DFT results

formula, space group, method, result
PbMo2O5(SeO3)2, P-1, r2SCAN+rVV10 and r2SCAN, electron Frohlich coupling 7.23; hole Frohlich coupling 5.92; mean longitudinal polar phonon 46 meV
Ca(NH3)(H5BN)2, P21/c, r2SCAN+rVV10 and r2SCAN, electron Frohlich coupling 4.72; electron polaron binding 206 meV; electron polaron mass 5.4 m_e; hole Frohlich coupling 6.35; mean longitudinal polar phonon 41 meV
zircon-type LuAsO4, -, DFT (r2SCAN), electron Frohlich coupling 1.90; electron polaron binding 118 meV; electron polaron mass 0.62 m_e; mean longitudinal polar phonon 60 meV
luzonite-type InGa3N4, -, DFT (r2SCAN), electron Frohlich coupling 0.335; electron polaron binding 28 meV; electron polaron mass 0.14 m_e; hole Frohlich coupling 0.968; hole polaron binding 83 meV; hole polaron mass 1.5 m_e
zirconium tungsten nitride Zr3WN6, Cmc21, DFT (r2SCAN), electron Frohlich coupling 1.09; electron polaron binding 80 meV; electron polaron mass 1.2 m_e; hole Frohlich coupling 1.78; hole polaron binding 129 meV; mean longitudinal polar phonon 72 meV
wollastonite-type CaGeO3, -, DFT (r2SCAN), electron Frohlich coupling 2.14; electron polaron binding 139 meV; electron polaron mass 0.70 m_e; hole Frohlich coupling 9.65; mean longitudinal polar phonon 63 meV
LaSb3O9, Cmcm, DFT (r2SCAN), electron Frohlich coupling 1.90; electron polaron binding 108 meV; electron polaron mass 0.53 m_e; mean longitudinal polar phonon 55 meV
Lu3Y13O24, C2, DFT (r2SCAN), electron Frohlich coupling 1.89; electron polaron binding 140 meV; electron polaron mass 0.77 m_e; mean longitudinal polar phonon 72 meV
Pd2GeO6, C2/m, r2SCAN+rVV10 and r2SCAN, electron Frohlich coupling 0.775; electron polaron binding 54 meV; electron polaron mass 1.2 m_e; hole Frohlich coupling 1.30; hole polaron binding 91 meV; hole polaron mass 3.5 m_e
sodium nickel hydride Na3NiH5, Cmcm, DFT (r2SCAN), electron Frohlich coupling 1.74; electron polaron binding 73 meV; electron polaron mass 0.79 m_e; hole Frohlich coupling 4.06; hole polaron binding 176 meV; hole polaron mass 8.0 m_e
ε-GaSe, -, r2SCAN+rVV10 and r2SCAN, electron Frohlich coupling 0.260; electron polaron binding 7.9 meV; electron polaron mass 0.15 m_e; hole Frohlich coupling 0.535; hole polaron binding 16 meV; hole polaron mass 0.38 m_e
YBi(AsO4)2, I-4m2, DFT (r2SCAN), electron Frohlich coupling 2.54; electron polaron binding 142 meV; electron polaron mass 1.0 m_e; hole Frohlich coupling 2.95; hole polaron binding 167 meV; hole polaron mass 1.6 m_e
brucite Mg(OH)2, P-3m1, r2SCAN+rVV10 and r2SCAN, electron Frohlich coupling 2.12; electron polaron binding 192 meV; electron polaron mass 0.69 m_e; hole Frohlich coupling 5.55; mean longitudinal polar phonon 88 meV
SrMgGe2O6, C2/c, DFT (r2SCAN), electron Frohlich coupling 2.06; electron polaron binding 127 meV; electron polaron mass 0.59 m_e; mean longitudinal polar phonon 60 meV
CuInZrSe2S, Cmcm, DFT (r2SCAN), electron Frohlich coupling 1.03; electron polaron binding 21 meV; electron polaron mass 0.50 m_e; hole Frohlich coupling 0.770; hole polaron binding 16 meV; hole polaron mass 0.28 m_e
Sr2BN2I, P21/m, DFT (r2SCAN), electron Frohlich coupling 2.05; electron polaron binding 64 meV; electron polaron mass 0.54 m_e; hole Frohlich coupling 7.38; mean longitudinal polar phonon 31 meV